## Sc₃Hf₂ in No. 15
r²SCAN results
energy above hull: 41 meV/atom
cohesive energy: 4.92 eV/atom
states at Fermi level: 1.34 per eV per atom
unenhanced Sommerfeld coefficient: 15.75 mJ/(mol K²)
density: 6.97 g/cm³
formation energy with spin-orbit coupling: 0.035 eV/atom

## Ni₂Zn in No. 164
r²SCAN results
energy above hull: 44 meV/atom
cohesive energy: 3.72 eV/atom
states at Fermi level: 0.45 per eV per atom
unenhanced Sommerfeld coefficient: 3.21 mJ/(mol K²)
density: 9.07 g/cm³

## CrPSe₃S in No. 12
r2SCAN+rVV10 results
vibrational entropy (50 K): 22.8 J/(mol K)
vibrational entropy (100 K): 63.6 J/(mol K)
vibrational entropy (200 K): 133.2 J/(mol K)
vibrational entropy (298 K): 184.2 J/(mol K)
vibrational entropy (600 K): 282.0 J/(mol K)
vibrational entropy (1000 K): 357.0 J/(mol K)

## rock-salt ZrC
PET-OMAD-S (machine-learned potential) results
mean linear thermal expansion coefficient at 300 K: 4.328 10⁻⁶/K
mean Grüneisen parameter at 300 K: 1.200
heat capacity at constant pressure at 300 K: 38.24 J/(mol K)
entropy at 298.15 K: 34.48 J/(mol K)
experiment: linear thermal expansion coefficient = 6.73 10⁻⁶/K (B1), heat capacity = 38 J/(mol K), standard entropy = 7.9 cal/(mol K) (298.15 K)

## La₄CTe₂S in No. 10
r2SCAN+rVV10 results
energy above hull: 26 meV/atom
cohesive energy: 5.69 eV/atom
states at Fermi level: 0.37 per eV per atom
unenhanced Sommerfeld coefficient: 7.04 mJ/(mol K²)
density: 6.30 g/cm³
formation energy with spin-orbit coupling: -1.596 eV/atom

## Ag₂AlSn₃Ge₃ in No. 51
PET-MAD, harmonic, on a structure that the potential relaxed and DFT didn't results
ratio of the lowest phonon gap's upper edge to its lower (1 if there is no gap) by a learned potential: 1
zero-point energy by a learned potential: 26.3 meV per atom
vibrational entropy at 298 K by a learned potential: 360.9 J/(mol K)

## RaNb₂O₆ in No. 14
r²SCAN results
isochoric heat capacity (50 K): 34.2 J/(mol K)
isochoric heat capacity (100 K): 79.2 J/(mol K)
isochoric heat capacity (200 K): 141.3 J/(mol K)
isochoric heat capacity (298 K): 173.7 J/(mol K)
isochoric heat capacity (600 K): 207.9 J/(mol K)
isochoric heat capacity (1000 K): 218.7 J/(mol K)

## RuCo₄Ag₃ in No. 47
PBEsol+DMFT results
electronic heat capacity coefficient γ: 195.36 mJ/(mol K²)